Simulation summary

* Hf₄MgC₂As (P-6m2, #187): DFT-LDA mean density of states in a window of roughly ±0.2 eV centred on EF 0.623 states/eV per atom
* Cu2FeSiS4 (Pmn21): r²SCAN shifted to the HSE06 gap a-axis refractive index at 589 nm 2.67, index of refraction for b-polarized light (589 nm) 2.82, c-axis refractive index at 589 nm 2.75
* ScPt2ZnGa2 (P-3m1): r²SCAN (remark: metallic, and in good metals electrons carry most of the heat) B/G ratio 4.76, longitudinal wave speed cL 3.94 km s⁻¹, vt 1.60 km s⁻¹, mean sound velocity vm 1.81 km s⁻¹, Debye temperature θD 213 K, minimum lattice thermal conductivity 0.62 W/mK
* Y₄O (C2/c, #15): r²SCAN+rVV10 interlayer sliding barrier 26.67 meV Å⁻², interlayer sliding barrier (at the harder gap if there are two) 26.67 meV Å⁻²
* In₇AlSb₈ (F-43m, #216), (110) facet, top layer In₄Sb₄, then In₃AlSb₄, from the bulk band edges: HSE E_vac − E_CBM 4.27 eV
* As₄SOSe₄ (Cm, #8): AK13 hole conductivity effective mass (directional harmonic mean) 1.037 m_e
* K3Pu2TiS6 (C2/m): r²SCAN shifted to the HSE06 gap static refractive index n(0) 2.35, ε_inf 5.53, RI at 589 nm 3.01, double refraction at long wavelengths 0.401, birefringence at a wavelength of 589 nm 1.253, direct absorption onset at α = 1 μm⁻¹ 2.03 eV
* TeSe₂ (R-3m, #166): r²SCAN with spin–orbit coupling (remark: The undoped crystal's own electrons and holes change the coefficient by 10 μV/K or more up to 10¹⁹ per cm³ at 300 K, up to 10²⁰ at 600 K and up to 10²⁰ at 900 K, and the second set's often at heavier doping and lower temperature too. Those values, of which some even have their sign reversed, hang on the gap, and on giving electrons and holes the same relaxation time. r2SCAN usually makes a gap too narrow. HSE06 gives these bands a gap of 0.32 eV) undoped conductivity σ along lattice vector a divided by scattering time τ at 300 K 0.14 ×10¹⁸ per Ω m s, undoped conductivity σ along lattice vector a divided by scattering time τ at 600 K 1.5 ×10¹⁸ per Ω m s, undoped conductivity σ along lattice vector a divided by scattering time τ at 900 K 4.1 ×10¹⁸ per Ω m s, conductivity-to-relaxation-time ratio (undoped, c direction, 300 K) 0.051 ×10¹⁸ per Ω m s, conductivity-to-relaxation-time ratio (undoped, c direction, 600 K) 0.50 ×10¹⁸ per Ω m s, conductivity-to-relaxation-time ratio (undoped, c direction, 900 K) 1.3 ×10¹⁸ per Ω m s
* CdC10N2H8I2 (Cmmm): r²SCAN+rVV10 (remark: elastically unstable) elastic stiffness constant C44 -1.0 GPa, elastic stiffness constant C55 0.7 GPa, elastic stiffness constant C66 3.4 GPa
* UCoO₄ (Imma, #74): LDA+U highest spin moment of any atom 2.386 Bohr magnetons
* Ag2InSiTe4 (Fmm2): r²SCAN+rVV10 (remark: metallic, and in good metals electrons carry most of the heat) B/G ratio 3.31, longitudinal wave speed cL 3.14 km s⁻¹, vt 1.46 km s⁻¹, mean sound velocity vm 1.64 km s⁻¹, Debye temperature θD 155 K, minimum lattice thermal conductivity 0.34 W/mK
* Nb₃MoS₈ (R3m, #160), -1.5% (0001) biaxial strain: rVV10 lattice strain perpendicular to the (0001) planes 0.640 %
* Pb2HgS2Se (P1): r²SCAN cell volume per atom 27.5 Å³/atom
* Sr2CuO2Br (R-3m), Br vacancy: DD-RSH-CAM (remark: further charges may be stable) (+1/0) donor level above the valence band 3.71 eV, (+1/0) donor level below the conduction band 1.81 eV
* KGaSe₃ (P1, #1): r²SCAN+rVV10 formation enthalpy -0.87 eV/atom
* Cu₄TiSe₄ (I-42m, #121): r²SCAN with spin–orbit coupling (remark: The undoped crystal's own electrons and holes change the coefficient by 10 μV/K or more up to 10¹⁸ per cm³ at 900 K, and the second set's often at heavier doping and lower temperature too. Those values hang on the gap, and on giving electrons and holes the same relaxation time. r2SCAN usually makes a gap too narrow. HSE06 gives these bands a gap of 2.05 eV) S_undoped(900 K) 26 uV/K